DFT results

At the r2SCAN level, intermetallic WFePt6 (C2/m, monoclinic) shows an energy above hull of 24 meV/atom, a cohesive energy of 6.12 eV/atom, a states at Fermi level of 0.60 per eV per atom, an unenhanced Sommerfeld coefficient of 11.36 mJ/(mol K²), a density of 19.53 g/cm³ and a formation energy with spin-orbit coupling of -0.254 eV/atom. According to r2SCAN, V3Rh (Pm-3n) has an electron phonon coupling lambda of 0.28, a three lowest branches share of lambda of 10 %, a superconducting temperature of 0.00 K, a superconducting temperature anisotropic of 0.00 K, a Sommerfeld coefficient with phonon enhancement of 5.8 mJ/(K² mol of formula units) and a states of both spins at Fermi level of 0.48 per eV per atom. Experiment gives V3Rh (Pm-3n) a superconducting temperature of 0.38 K (A15) and a Sommerfeld coefficient of 10.04 mJ/(mol K²). At the r2SCAN level, intermetallic Pr6Fe13Sn (I4/mcm, tetragonal) shows an energy above hull of 25 meV/atom, a states at Fermi level of 0.74 per eV per atom, an unenhanced Sommerfeld coefficient of 34.8 mJ/(mol K²), a density of 7.09 g/cm³ and a net moment without 4f moments of 0.00 μB per formula unit. According to r2SCAN, amorphous Ta65Ir21Si14 (remark: a learned potential made the glass) has a vibrational entropy at 300 K of 4.49 k_B per atom and a zero-point energy of 28.8 meV/atom. According to r2SCAN, Mg6Ni7Al16 (Fm-3m) has an energy above hull of 0.0 meV/atom, a cohesive energy of 3.86 eV/atom, a states at Fermi level of 0.29 per eV per atom, an unenhanced Sommerfeld coefficient of 19.7 mJ/(mol K²) and a density of 3.84 g/cm³. At the r2SCAN level, strontium palladium indium antimonide (Sr2Pd6InSb) (C2/m, monoclinic) shows an energy above hull of 104 meV/atom, a cohesive energy of 3.92 eV/atom, a states at Fermi level of 0.46 per eV per atom, an unenhanced Sommerfeld coefficient of 10.8 mJ/(mol K²), a density of 7.68 g/cm³ and a formation energy with spin-orbit coupling of -0.601 eV/atom. At the PBEsol+DMFT level, zirconium titanium selenide (ZrTiSe4) (P2/m, monoclinic) (under uniaxial strain of -3% in the [010] direction, other dimensions fixed) shows an electronic heat capacity coefficient γ of 1.644 mJ/(mol K²). At the r2SCAN+rVV10 level, intermetallic BaSrPdAl (R3m, rhombohedral) shows an energy above hull of 52 meV/atom, a cohesive energy of 3.54 eV/atom, a states at Fermi level of 0.67 per eV per atom, an unenhanced Sommerfeld coefficient of 6.28 mJ/(mol K²) and a density of 4.14 g/cm³. According to r2SCAN+rVV10, amorphous 71TiO2·29ZrO2 (remark: a learned potential made the glass) has a vibrational entropy at 300 K of 2.08 k_B per atom and a zero-point energy of 73.3 meV/atom. At the r2SCAN level, intermetallic YHgPb2 (P4/mmm, tetragonal) shows an energy above hull of 5 meV/atom, a cohesive energy of 2.95 eV/atom, a states at Fermi level of 0.49 per eV per atom, an unenhanced Sommerfeld coefficient of 4.64 mJ/(mol K²), a density of 10.96 g/cm³ and a formation energy with spin-orbit coupling of -0.425 eV/atom. According to r2SCAN, NaY(PO4)F (C2/m, monoclinic) has an isochoric heat capacity (50 K) of 24.8 J/(mol K), an isochoric heat capacity (100 K) of 68.8 J/(mol K), an isochoric heat capacity (200 K) of 119.2 J/(mol K), an isochoric heat capacity (298 K) of 144.8 J/(mol K), an isochoric heat capacity (600 K) of 178.4 J/(mol K) and an isochoric heat capacity (1000 K) of 191.2 J/(mol K). According to r2SCAN, beta-LaSc3(BO3)4 (R32) has an isochoric heat capacity (50 K) of 40 J/(mol K), an isochoric heat capacity (100 K) of 122 J/(mol K), an isochoric heat capacity (200 K) of 244 J/(mol K), an isochoric heat capacity (298 K) of 318 J/(mol K), an isochoric heat capacity (600 K) of 424 J/(mol K) and an isochoric heat capacity (1000 K) of 468 J/(mol K). At the r2SCAN level, Pd4S3O (I-42m, tetragonal) shows a mean linear thermal expansion coefficient at 300 K of 4.782 10⁻⁶/K, a mean Grüneisen parameter at 300 K of 0.756, a heat capacity at constant pressure at 300 K of 173.52 J/(mol K) and an entropy at 298.15 K of 212.24 J/(mol K). At the r2SCAN level, intermetallic Sr3Pd2In9 (Immm, orthorhombic) shows an energy above hull of 46 meV/atom, a cohesive energy of 3.06 eV/atom, a states at Fermi level of 0.35 per eV per atom, an unenhanced Sommerfeld coefficient of 11.5 mJ/(mol K²) and a density of 7.01 g/cm³. According to r2SCAN, CuGe2P3 (Cc) has an isochoric heat capacity (50 K) of 27.0 J/(mol K), an isochoric heat capacity (100 K) of 66.0 J/(mol K), an isochoric heat capacity (200 K) of 112.8 J/(mol K), an isochoric heat capacity (298 K) of 130.8 J/(mol K), an isochoric heat capacity (600 K) of 144.6 J/(mol K) and an isochoric heat capacity (1000 K) of 147.6 J/(mol K). When CuGe2P3 (phase not stated) is measured, the heat capacity is 130 J/(mol K) (300 K). At the a learned potential, harmonic, at constant volume, without any electrons' part, on a structure that the potential relaxed and DFT didn't level, diiron trioxide (Fe2O3) (C2/m, monoclinic) shows a harmonic heat capacity at 298 K by a learned potential of 94.5 J/(mol K). Experimentally, Fe2O3 (haematite, R-3c) has a heat capacity of 103.85 J/(mol K) (298 K). At the PBEsol+DMFT level, intermetallic Pt4Ni(110) surface (I4/m, tetragonal) (t_film = 12.9 Å) shows an electronic heat capacity coefficient γ of 35.840 mJ/(mol K²). According to r2SCAN, barium tellurate (BaTeO4) (P21/c, monoclinic) has an isochoric heat capacity (50 K) of 27.0 J/(mol K), an isochoric heat capacity (100 K) of 55.2 J/(mol K), an isochoric heat capacity (200 K) of 92.4 J/(mol K), an isochoric heat capacity (298 K) of 114.6 J/(mol K), an isochoric heat capacity (600 K) of 138.6 J/(mol K) and an isochoric heat capacity (1000 K) of 145.2 J/(mol K). According to r2SCAN, intermetallic Nb2W3Mo4 (P-3m1, trigonal) has an energy above hull of 0.0 meV/atom, a cohesive energy of 6.68 eV/atom, a states at Fermi level of 0.43 per eV per atom, an unenhanced Sommerfeld coefficient of 9.18 mJ/(mol K²), a density of 12.8 g/cm³ and a formation energy with spin-orbit coupling of -0.089 eV/atom. At the r2SCAN level, lead protactinium zirconium oxide (Pb2PaZrO8) (Cmmm, orthorhombic) shows an energy above hull of 102 meV/atom, a cohesive energy of 5.81 eV/atom, a states at Fermi level of 0.17 per eV per atom, an unenhanced Sommerfeld coefficient of 4.9 mJ/(mol K²), a density of 8.15 g/cm³ and a formation energy with spin-orbit coupling of -2.401 eV/atom. At the r2SCAN level, Y6Ir5Ga7 (P63/mcm) shows an energy above hull of 0.0 meV/atom, a cohesive energy of 5.38 eV/atom, a states at Fermi level of 0.49 per eV per atom, an unenhanced Sommerfeld coefficient of 21.1 mJ/(mol K²), a density of 10.09 g/cm³ and a formation energy with spin-orbit coupling of -0.923 eV/atom. At the PBEsol+DMFT level, intermetallic FeCuZn6 (P4/mmm, tetragonal) (remark: not the ground state) shows an electronic heat capacity coefficient γ of 82.56 mJ/(mol K²). According to PBEsol+DMFT, intermetallic CaTi2Ir3 (P4/mmm, tetragonal) has an electronic heat capacity coefficient γ of 7.218 mJ/(mol K²). At the r2SCAN level, Ti5Mn4Ga (P4/mmm) shows a cohesive energy of 4.14 eV/atom, a states at Fermi level of 0.66 per eV per atom, an unenhanced Sommerfeld coefficient of 15.7 mJ/(mol K²) and a density of 6.27 g/cm³. At the r2SCAN level, Cu9In4 with 18/36 substitution of Cu atoms by Pt and 5/16 substitution of In atoms by Sn (remark: it fails the test of stability) shows a volume change on forming from the elements of -9.57 %, a heat of formation of -0.3268 eV/atom and an energy above competing phases of 0.0837 eV/atom. According to r2SCAN, intermetallic Sr8PtAg2 (C2/m, monoclinic) has an energy above hull of 39 meV/atom, a cohesive energy of 2.63 eV/atom, a states at Fermi level of 0.74 per eV per atom, an unenhanced Sommerfeld coefficient of 19.1 mJ/(mol K²), a density of 3.87 g/cm³ and a formation energy with spin-orbit coupling of -0.277 eV/atom. At the PBEsol+DMFT level, Nb2Ni2GeSi (P4mm, tetragonal) shows an electronic heat capacity coefficient γ of 15.084 mJ/(mol K²). At the r2SCAN level, amorphous Co64Si10B26 (remark: a learned potential made the glass) shows a vibrational entropy at 300 K of 2.68 k_B per atom and a zero-point energy of 56.1 meV/atom. At the r2SCAN level, magnesium copper germanide (MgCu5Ge2) (P4/mmm, tetragonal) shows an energy above hull of 109 meV/atom, a cohesive energy of 3.59 eV/atom, a states at Fermi level of 0.21 per eV per atom, an unenhanced Sommerfeld coefficient of 3.92 mJ/(mol K²) and a density of 7.61 g/cm³. At the r2SCAN+U level, silver nickel fluoride (Ag6NiF12) (R-3, rhombohedral) shows an energy above hull of 14 meV/atom, a states at Fermi level of 0.36 per eV per atom, an unenhanced Sommerfeld coefficient of 16.1 mJ/(mol K²) and a density of 5.78 g/cm³. At the PBEsol+DMFT level, intermetallic Mn2Co2Al7 (C2/m, monoclinic) (biaxial ε∥ = -2%, (001) plane) shows an electronic heat capacity coefficient γ of 66.69 mJ/(mol K²). At the r2SCAN level, LaAg5Al2 (Immm) shows an energy above hull of 91 meV/atom, a cohesive energy of 3.36 eV/atom, a states at Fermi level of 0.41 per eV per atom, an unenhanced Sommerfeld coefficient of 7.76 mJ/(mol K²) and a density of 7.54 g/cm³.